{"formula": "Al1 Bi2 In1 Se6", "sg": "Cm", "xc": "optB86b-vdW", "unit-cell volume [Å³]": 572.8, "number of formula units Z": 2, "volume per atom [Å³]": 28.64}
{"formula": "ordered CoP0.5Sb0.5", "sg": "P-6m2", "xc": "DFT-LDA", "unit-cell volume (4 atoms) [Å³]": 55.12}
{"formula": "KRbCd2Ir2Cl12", "sg": "C2", "xc": "r²SCAN", "unit-cell volume (36 atoms) [Å³]": 1043, "volume per atom [Å³]": 28.96}
{"formula": "LiAgSi2", "sg": "P-6m2", "xc": "optPBE-vdW", "unit-cell volume (4 atoms) [Å³]": 126.2}
{"formula": "ZnCuCr4Se8", "sg": "F-43m", "xc": "GGA-PBEsol", "unit-cell volume (Z = 4) [Å³]": 1099}
{"formula": "Be3 Pd2 Rh1", "sg": "P4/mmm", "xc": "r²SCAN", "unit-cell volume (Z = 1) [Å³]": 65.52, "volume per atom [Å³]": 10.92}
{"formula": "S3 Sn1", "sg": "R-3m", "xc": "r2SCAN+rVV10", "unit-cell volume (hexagonal axes, Z = 6) [Å³]": 579.4}
{"formula": "Ca1 Sn4 Te5", "sg": "I4/mmm", "xc": "r2SCAN+rVV10", "unit-cell volume [Å³]": 638.4, "number of atoms in the cell": 20}
{"formula": "Au1 In1 Ni1", "sg": "Imma", "xc": "HISS+SOC", "unit-cell volume (Z = 4) [Å³]": 216.4}
{"formula": "Na2BeC4", "sg": "P42/nmc", "xc": "GGA-PBEsol", "unit-cell volume [Å³]": 190.4, "number of atoms in the cell": 14}
{"formula": "Mg2Pb", "sg": "Fm-3m", "xc": "GGA-PBE", "unit-cell volume (Z = 4) [Å³]": 329.7}
{"formula": "Hf1 Mg1 Pt1 Zn1", "sg": "F-43m", "xc": "MACE-MPA-0 (machine-learned potential)", "unit-cell volume [Å³]": 276.1, "number of formula units Z": 4}